compound  space group  theory  average volume per atom [Å³ per atom]
tetragonal Er2Ni2Sn  P4/mbm  DFT-PBEsol  18.5
BaTl2S2Se2  Cccm  DFT-PBEsol  29.7
monoclinic Ti8InBi2  C2/m  DFT-r2SCAN  19.1
monoclinic ordered Al2Te0.5Se2.5  C2  DFT (LDA)  20.9